Computed values

According to r2SCAN+rVV10, the sodium silver tin chloride NaAgSnCl$_6$ (P$\bar{3}$1c, no. 163) has an energy above the convex hull of 15 meV atom⁻¹, an E$_{coh}$ per atom of 3.05 eV atom⁻¹, a calculated density of 3.49 g/cc and a formation energy per atom including spin-orbit coupling of -1.305 eV atom⁻¹.